Simulation summary

1. La3Ga (Pm-3m, cubic): DFT (PBE) unit cell volume 120.9 Å³, number of atoms in the cell 4, volume per atom 30.22 Å³